formula	symmetry	theory	remark	result
TcTe2O6	I4cm	r2SCAN meta-GGA	-	largest atomic moment 1.35 μB; magnetisation 0.00 T; lead of parallel spins over the best other order -384.4 meV per magnetic atom
SnCo	R3̄m, no. 166	r2SCAN meta-GGA	the magnetic order is undecided	largest atomic moment 1.68 μB; magnetisation 0.45 T; size of the spin polarisation at Fermi level 28 %; lead of parallel spins over the best other order -1 meV per magnetic atom
IrBa₃N₃	P6₃/m, no. 176	r2SCAN meta-GGA	-	largest atomic moment 0.20 μB; magnetisation 0.00 T; size of the spin polarisation at Fermi level 0.00 %; lead of parallel spins over the best other order -9 meV per magnetic atom
Ni₂La₅As	C2/c, no. 15	r2SCAN meta-GGA	the magnetic order is undecided	largest atomic moment 0.02 μB; magnetisation 0.01 T; size of the spin polarisation at Fermi level 2 %